Computed values

## orthorhombic FeSbO₄ [Cmmm], at 600 K
r2SCAN+U results
lattice thermal conductivity (a): 12 W/(m K)
lattice thermal conductivity (b): 8.3 W/(m K)
lattice thermal conductivity (c): 19 W/(m K)

## Ni2CrTi3(PO4)6 [R3], at 300 K
r2SCAN+U results
lattice thermal conductivity: 3.3 W/(m K)
isotopically pure lattice thermal conductivity: 3.3 W/(m K)
lattice thermal conductivity in 100 nm grains: 2.5 W/(m K)
lattice thermal diffusivity: 1.5 mm²/s
isochoric heat capacity: 2.25 MJ/(m³ K)
heat capacity weighted anharmonic linewidth percent of frequency: 2.1

## cubic Y₂MnSe₄ [Fd3̄m], at 300 K
r2SCAN+rVV10 results
lattice thermal conductivity: 4.6 W/(m K)
isotopically pure lattice thermal conductivity: 4.6 W/(m K)
lattice thermal conductivity in 100 nm grains: 2.4 W/(m K)
lattice thermal diffusivity: 3.2 mm²/s
isochoric heat capacity: 1.45 MJ/(m³ K)
heat capacity weighted anharmonic linewidth percent of frequency: 1.3

## orthorhombic IrAsS [Pca2₁], at 600 K
r²SCAN results
lattice thermal conductivity (a): 16 W/(m K)
lattice thermal conductivity (b): 15 W/(m K)
lattice thermal conductivity (c): 17 W/(m K)

## monoclinic La₂ZnMnO₆, at 600 K
r2SCAN+U results
lattice thermal conductivity (a): 2.2 W/(m K)
lattice thermal conductivity (b): 1.9 W/(m K)
lattice thermal conductivity (c): 2.1 W/(m K)

## rhombohedral GaAl₂VO₆ [R3], at 300 K
r2SCAN+U results
lattice thermal conductivity (a): 11 W/(m K)
lattice thermal conductivity (b): 11 W/(m K)
lattice thermal conductivity (c): 13 W/(m K)

## hexagonal BaSb [P6̄2m], at 300 K
r2SCAN+rVV10 results
lattice thermal conductivity: 2.2 W/(m K)
isotopically pure lattice thermal conductivity: 2.2 W/(m K)
lattice thermal conductivity in 100 nm grains: 1.5 W/(m K)
lattice thermal diffusivity: 2.3 mm²/s
isochoric heat capacity: 0.95 MJ/(m³ K)
heat capacity weighted anharmonic linewidth percent of frequency: 1.6

## trigonal BaTiTeO₆ [P312], at 600 K
r²SCAN results
lattice thermal conductivity: 2.6 W/(m K)
isotopically pure lattice thermal conductivity: 2.6 W/(m K)
lattice thermal conductivity in 100 nm grains: 2.2 W/(m K)
lattice thermal diffusivity: 1.0 mm²/s
isochoric heat capacity: 2.51 MJ/(m³ K)
heat capacity weighted anharmonic linewidth percent of frequency: 3.8

## beta-CoB₄O₇, at 600 K
r2SCAN+U results
lattice thermal conductivity (a): 9.5 W/(m K)
lattice thermal conductivity (b): 9.9 W/(m K)
lattice thermal conductivity (c): 11 W/(m K)

## stenonite (Sr₂Al(CO₃)F₅), at 300 K
r²SCAN results
lattice thermal conductivity (a): 1.6 W/(m K)
lattice thermal conductivity (b): 1.5 W/(m K)
lattice thermal conductivity (c): 1.8 W/(m K)

## trigonal NiPtIrO₆ [P3̄1c], at 300 K
r2SCAN+U results
lattice thermal conductivity (a): 17 W/(m K)
lattice thermal conductivity (b): 17 W/(m K)
lattice thermal conductivity (c): 8.4 W/(m K)

## orthorhombic Cu₂HgSiSe₂S₂ [Fmm2], at 300 K
r²SCAN results
lattice thermal conductivity: 1.2 W/(m K)
isotopically pure lattice thermal conductivity: 1.2 W/(m K)
lattice thermal conductivity in 100 nm grains: 0.86 W/(m K)
lattice thermal diffusivity: 0.66 mm²/s
isochoric heat capacity: 1.82 MJ/(m³ K)
heat capacity weighted anharmonic linewidth percent of frequency: 3.9

## monoclinic Y₂ScAlO₆ [P2₁/c], at 300 K
r²SCAN results
lattice thermal conductivity: 6.7 W/(m K)
isotopically pure lattice thermal conductivity: 6.7 W/(m K)
lattice thermal conductivity in 100 nm grains: 4.3 W/(m K)
lattice thermal diffusivity: 2.4 mm²/s
isochoric heat capacity: 2.80 MJ/(m³ K)
heat capacity weighted anharmonic linewidth percent of frequency: 1.8

## monoclinic Ta₃SBr₇ [Cm], at 300 K
r2SCAN+rVV10 results
lattice thermal conductivity (a): 5.9 W/(m K)
lattice thermal conductivity (b): 5.9 W/(m K)
lattice thermal conductivity (c): 3.5 W/(m K)

## monoclinic Ag₂In₂GeO₆ [C2/m], at 300 K
r²SCAN results
lattice thermal conductivity (a): 8.4 W/(m K)
lattice thermal conductivity (b): 7.7 W/(m K)
lattice thermal conductivity (c): 13 W/(m K)

## BaSnSi2O6 [Cmcm], at 600 K
r²SCAN results
lattice thermal conductivity: 2.0 W/(m K)
isotopically pure lattice thermal conductivity: 2.0 W/(m K)
lattice thermal conductivity in 100 nm grains: 1.8 W/(m K)
lattice thermal diffusivity: 0.84 mm²/s
isochoric heat capacity: 2.43 MJ/(m³ K)
heat capacity weighted anharmonic linewidth percent of frequency: 6.6

## orthorhombic Sr₂GeO₄ [Fddd], at 300 K
r²SCAN results
lattice thermal conductivity (a): 4.6 W/(m K)
lattice thermal conductivity (b): 5.7 W/(m K)
lattice thermal conductivity (c): 4.9 W/(m K)

## trigonal Sr₃MnTi₂O₉ [P3̄m1], at 600 K
r2SCAN+U results
lattice thermal conductivity: 4.2 W/(m K)
isotopically pure lattice thermal conductivity: 4.2 W/(m K)
lattice thermal conductivity in 100 nm grains: 3.9 W/(m K)
lattice thermal diffusivity: 1.3 mm²/s
isochoric heat capacity: 3.34 MJ/(m³ K)
heat capacity weighted anharmonic linewidth percent of frequency: 6.6

## trigonal SrPt₂O₆ [P3̄1m], at 300 K
r²SCAN results
remark: metallic, and in good metals electrons carry most of the heat; the lattice part leaves out scattering by electrons, so may be too high
lattice thermal conductivity: 7.3 W/(m K)
isotopically pure lattice thermal conductivity: 7.3 W/(m K)
lattice thermal conductivity in 100 nm grains: 5.2 W/(m K)
lattice thermal diffusivity: 3.2 mm²/s
isochoric heat capacity: 2.25 MJ/(m³ K)
heat capacity weighted anharmonic linewidth percent of frequency: 1.3

## NdAlO₃ perovskite [R3̄c], at 600 K
r²SCAN results
lattice thermal conductivity: 4.4 W/(m K)
isotopically pure lattice thermal conductivity: 4.4 W/(m K)
lattice thermal conductivity in 100 nm grains: 4.0 W/(m K)
lattice thermal diffusivity: 1.2 mm²/s
isochoric heat capacity: 3.58 MJ/(m³ K)
heat capacity weighted anharmonic linewidth percent of frequency: 5.1

## tetragonal PbO₂ [I4₁/amd], at 300 K
r²SCAN results
lattice thermal conductivity: 4.6 W/(m K)
isotopically pure lattice thermal conductivity: 4.6 W/(m K)
lattice thermal conductivity in 100 nm grains: 3.9 W/(m K)
lattice thermal diffusivity: 2.2 mm²/s
isochoric heat capacity: 2.12 MJ/(m³ K)
heat capacity weighted anharmonic linewidth percent of frequency: 3.6

## orthorhombic PtGeS [Pca2₁], at 300 K
r²SCAN results
lattice thermal conductivity: 22 W/(m K)
isotopically pure lattice thermal conductivity: 23 W/(m K)
lattice thermal conductivity in 100 nm grains: 9.7 W/(m K)
lattice thermal diffusivity: 10 mm²/s
isochoric heat capacity: 2.18 MJ/(m³ K)
heat capacity weighted anharmonic linewidth percent of frequency: 0.29

## monoclinic Sr₂LaSbO₆ [P2₁/c], at 600 K
r²SCAN results
lattice thermal conductivity (a): 1.4 W/(m K)
lattice thermal conductivity (b): 1.4 W/(m K)
lattice thermal conductivity (c): 1.4 W/(m K)

## Zn3Ta2O8 [C2/c], at 300 K
r²SCAN results
lattice thermal conductivity (a): 6.3 W/(m K)
lattice thermal conductivity (b): 5.4 W/(m K)
lattice thermal conductivity (c): 5.6 W/(m K)